Compound; Symmetry; Case; Method; Remark; Result; measured
CaCdPb; P-62m, no. 189; -; r²SCAN; -; "elastic shear modulus 24.6 GPa; E 61.9 GPa; Poisson's coefficient ν 0.26; density 7.17 g/cm3; B 43.2 GPa; universal anisotropy 0.11"; -
hexagonal Mg(10-11)/zircon-type ZrSiO4(110) stack; -; -; r2SCAN+rVV10 with HSE06 band edges; this method failed a lab check: a barrier's change between two metals on one substrate; "Ec − EF at the interface 1.24 eV; EF − Ev at the interface 5.25 eV"; -
Sc5HfN4; C2/m, no. 12; -; r²SCAN; -; "stiffness coefficient c11 322 GPa; stiffness coefficient c12 79.6 GPa; stiffness coefficient c13 71.7 GPa; stiffness coefficient c22 339 GPa; stiffness coefficient c23 61.9 GPa; stiffness coefficient c33 286 GPa"; -
Na2RaSnSe4; I-42m, no. 121; -; r²SCAN; -; formation energy -1.31 eV atom⁻¹; -
BiAlIrO6; P-31c, no. 163; -; r²SCAN; may be too low, without LO-TO splitting; maximum phonon wavenumber 702 1/cm; -
CaLaAl3O7; P21; holes; HSE06 + spin-orbit coupling; The holes are so heavy that they may hop rather than move in bands, which the calculation assumes; "thermopower at 600 K for a doping level of 1e+18 cm⁻³ 790 μV/K; thermopower at 600 K for a doping level of 1e+19 cm⁻³ 592 μV/K; thermopower at 600 K for a doping level of 1e+20 cm⁻³ 394 μV/K; thermopower at 600 K for a doping level of 1e+21 cm⁻³ 200 μV/K"; -
Li60AgNb11O60; P2/m; -; r²SCAN; -; "density 3.27 g/cm3; signed distance to the hull of all other phases (positive above) 20 meV/atom; energy of cohesion 4.92 eV atom⁻¹"; -
Mn2Fe3Pt3; R3m, no. 160; 12 GPa; GGA-PBEsol; doubtful: the cells may be in different spin or electronic states, so their differences needn't come from the stated change; volume per atom 12.1 A^3/atom; -
Sc2N; R-3m, no. 166; -; r²SCAN; -; net magnetic moment μ 0.04 μ_B/atom; -
TiO(SO4); C2/c; -; r²SCAN; -; "density 3.16 g/cm3; signed distance to the hull of all other phases (positive above) -47 meV/atom; energy of cohesion 5.34 eV atom⁻¹"; TiO(SO4) (phase not stated): density = 2.96 g/cm³
ScSn3(110); Cmcm, no. 63; terminated by Sc over Sn; r²SCAN; -; perpendicular relaxation of the outermost scandium atoms away from the slab's central plane -0.42 angstrom; -
Hf2TiVO8; Pmmm, no. 47; -; r²SCAN; -; "cell parameter a 3.111 angstrom; b 6.568 angstrom; c 6.651 angstrom"; -
Sb2O3; C2/m; -; r2SCAN+rVV10 shifted to the HSE06 gap; -; "refractive index at 589 nm for light polarized at 29° to a 2.17; refractive index at 589 nm at 19° to the c axis 2.21; refractive index nb at 589 nm 2.35"; Sb2O3 (senarmontite, Fd-3m): refractive index = 2.073 (single crystal, at 671 nm)
FeAl(BO3)2; R-3, no. 148; -; r2SCAN+U; -; formation energy -2.62 eV atom⁻¹; -
Ti3Co2Si3; Cmcm, no. 63; -; r²SCAN; -; bulk modulus K 172 GPa; -
Ca2P2Se6; R-3; -; HSE; -; computed band gap 3.25 eV; -
InTiSe2; P-6m2; -; r²SCAN; -; "magnitude of e²qQ/h at the Ti site 19.8 MHz; max. NQR freq. (Ti) 4.25 MHz; zz component of the Se electric-field-gradient tensor in its principal axis system 3.37 ×10²¹ V/m²; asymmetry parameter of the electric field gradient at Se 0.00"; -
MnMoTeO6; P21212, no. 18; -; r2SCAN+U+rVV10 and HSE06; -; maximum polar-mode LO frequency ωLO 980 1/cm; -
Hf6CuAl2; P-62m, no. 189; -; r²SCAN; -; "stiffness coefficient c11 219 GPa; stiffness coefficient c12 85.0 GPa; stiffness coefficient c13 78.5 GPa; stiffness coefficient c33 204 GPa; stiffness coefficient c44 84.1 GPa"; -
Pmmn RuB2(100) on Fm-3m Mg2Ge(111); -; -; r2SCAN+rVV10 with HSE06 band edges; this method failed a lab check: a barrier's change between two metals on one substrate; "Ec − EF at the interface -0.29 eV; EF − Ev at the interface 0.71 eV"; -
Ti4Rh3; R-3, no. 148; neutral Rh-on-Ti antisite (next to 7 Rh and 1 Ti), supercell of 28 atoms; r²SCAN; -; electronic density of states near the Fermi level (within about 0.4 eV) 0.932 states/eV per atom; -
WNi4/SiGe(100) contact; -; -; r²SCAN; -; interface energy -0.14 J m-2; -
Li6VCl8; Fm-3m, no. 225; -; r2SCAN+U shifted to the HSE06 gap; -; "direct absorption edge (α = 10 μm⁻¹) 7.23 eV; direct absorption coefficient at 589 nm 0.00 per μm; maximum theoretical PV efficiency for a 0.5-micrometer-thick absorber (direct absorption only) 0.0 %"; -
SiO2–B2O3–P2O5 glass (76.5 mol% SiO2, 19.8 mol% B2O3, 3.7 mol% P2O5); -; -; r2SCAN+rVV10; a learned potential made the glass; "density 2.119 g/cm3; E 42.904 GPa; mean coordination of the cations 3.690; average bond length 1.549 angstrom; formation energy per atom (E_form) -2.790 eV atom⁻¹"; -
ThV2O7·2H2O; P-1, no. 2; -; r²SCAN; -; computed band gap 3.56 eV; -
MnAu2(001); I4/mmm, no. 139; terminated by Au over Mn; r²SCAN; -; E_surf 1.36 J m-2; -
LaHfRh; P4/nmm, no. 129; -; r²SCAN; -; formation energy -0.64 eV atom⁻¹; -
TbBi2O4Br; P4/mmm, no. 123; -; G₀W₀@r2SCAN; 4f levels left out; computed G0W0 band gap 2.68 eV; -
NaCaUBr6; P-31c, no. 163; -; r2SCAN+U; -; U magnetic moment 2.79 μB; -
AlCu; I41/amd, no. 141; -; HSE; -; "electronic density of states near the Fermi level (within about 0.2 eV) 0.289 states/eV per atom; avg. Fermi velocity vF 10.25 10⁵ m/s"; -
NaAgVBr6; C2, no. 5; -; r2SCAN+U+rVV10 shifted to the HSE06 gap; -; "computed absorption onset energy minus bandgap 0.26 eV; direct absorption edge (α = 10 μm⁻¹) 1.58 eV; direct absorption coefficient at 589 nm 14 per μm; maximum theoretical PV efficiency for a 0.5-micrometer-thick absorber (direct absorption only) 22.1 %"; -
La4IrCu2Si3HCl; P3m1, no. 156; -; GGA-PBEsol; -; formation energy -0.91 eV atom⁻¹; -